First-principles data

Task: estimate the GGA-PBEsol result for cubic GeTe.
Answer: unit cell volume 204.6 Å³ and number of atoms in the cell 8

Task: estimate the PBE+U result for Ir5Gd2B4 (space group Pbam, no. 55).
Answer: unit cell volume (Z = 2) 297.0 Å³ and volume per atom 13.50 Å³

Q: What does r²SCAN give for Ba8O15 (space group C2/m, no. 12)?
A: The unit cell volume (Z = 2) is 789.4 Å³.

Q: What does r2SCAN+U give for Fe2Rb3Cs4F11 (space group I4mm, no. 107)?
A: The unit cell volume is 826.4 Å³, the number of atoms in the cell is 40 and the volume per atom is 20.66 Å³.

Q: What does r2SCANh give for Sr2LuSbO6 (space group Fm-3m)?
A: The unit cell volume (40 atoms) is 554.0 Å³.

Q: What does r²SCAN give for Co4Si3 (space group Im-3m, no. 229)?
A: The unit cell volume is 154.6 Å³ and the number of formula units Z is 2.

Task: estimate the SevenNet-l3i5 (machine-learned potential) result for HfTiC2 (space group P3m1, no. 156).
Answer: unit cell volume 54.77 Å³ and number of formula units Z 1

Task: estimate the GGA-PBEsol result for NiCo2SiGe (space group P-6m2).
Answer: unit cell volume (5 atoms) 59.66 Å³

Q: What does HISS give for MoV4Hf (space group Cmmm, no. 65)?
A: The unit cell volume (12 atoms) is 178.6 Å³.

Q: What does r²SCAN give for W2CrTaC3 (space group R3m, no. 160)?
A: The unit cell volume (hexagonal axes, Z = 3) is 230.0 Å³.

Q: What does GGA-PBEsol give for Zr2TaNb5S12 (space group P1)?
A: The unit cell volume is 408.6 Å³ and the number of formula units Z is 1.

Q: What does r²SCAN give for AlZn3Pt2Li2 (space group P-4m2, no. 115)?
A: The unit cell volume is 110.2 Å³ and the number of formula units Z is 1.

Task: estimate the GGA-PBEsol result for ZnN (space group F-43m, no. 216).
Answer: unit cell volume (8 atoms) 92.31 Å³

Q: What does PET-OMat-S (machine-learned potential) give for AgAuB4C4 (space group P2/m)?
A: The unit cell volume (Z = 1) is 118.7 Å³.

Task: estimate the HSE result for SrZrAg2 (space group P4/mmm).
Answer: unit cell volume (Z = 1) 98.37 Å³

Q: What does r2SCAN+rVV10 give for Ba2ZnPb (space group Fm-3m)?
A: The unit cell volume is 581.9 Å³ and the number of atoms in the cell is 16.

Q: What does MS0 give for ZnCdMg2S4 (space group R3m, no. 160)?
A: The unit cell volume (hexagonal axes, 24 atoms) is 542.3 Å³ and the volume per atom is 22.59 Å³.

Q: What does PBEsol+U give for TiCa2O4 (space group I4/mmm, no. 139)?
A: The unit cell volume is 175.4 Å³, the number of atoms in the cell is 14 and the volume per atom is 12.53 Å³.

Q: What does r²SCAN give for Zn2Cu (space group Cmcm, no. 63)?
A: The unit cell volume is 156.0 Å³ and the number of formula units Z is 4.

Q: What does GFN1-xTB (tight binding) give for Sn3Si (space group P-4m2, no. 115)?
A: The unit cell volume is 122.6 Å³, the number of formula units Z is 1 and the volume per atom is 30.64 Å³.

Q: What does GGA-PBEsol give for Ta2AsP (space group Imm2, no. 44)?
A: The unit cell volume (8 atoms) is 130.0 Å³.

Q: What does PET-OMAD-S (machine-learned potential) give for Li3NbSe3Te (space group R3m)?
A: The unit cell volume (hexagonal axes, Z = 3) is 732.5 Å³.

Q: What does HSE give for HgNa4P2 (space group R-3m, no. 166)?
A: The unit cell volume (hexagonal axes) is 554.2 Å³ and the number of formula units Z is 3.

Q: What does HSEsol give for LiKGeF6 (space group P31c, no. 159)?
A: The unit cell volume (18 atoms) is 262.8 Å³.

Task: estimate the r²SCAN result for NbSi2 (space group Cmcm, no. 63).
Answer: unit cell volume 180.1 Å³, number of formula units Z 4 and volume per atom 15.01 Å³

Task: estimate the r²SCAN result for Cu4Ag3 (space group C2/m).
Answer: unit cell volume (14 atoms) 195.9 Å³

Q: What does HSE give for CuFr5O2Te (space group P4/mmm, no. 123)?
A: The unit cell volume (9 atoms) is 363.0 Å³.

Q: What does rev-vdW-DF2 give for W3NbS8 (space group Cm, no. 8)?
A: The unit cell volume is 432.9 Å³ and the number of atoms in the cell is 24.

Task: estimate the r2SCAN+rVV10 result for TlCuTe (space group P63/mmc).
Answer: unit cell volume 162.8 Å³ and number of atoms in the cell 6

Task: estimate the PET-OMat-S (machine-learned potential) result for Ga2NP (space group P3m1, no. 156).
Answer: unit cell volume (Z = 3) 192.8 Å³

Q: What does r²SCAN give for Cu2SiO3 (space group C2, no. 5)?
A: The unit cell volume (120 atoms) is 1489 Å³.

Q: What does PBE+D3 give for Ag2SeP (space group R-3m, no. 166)?
A: The unit cell volume (hexagonal axes, 12 atoms) is 225.5 Å³.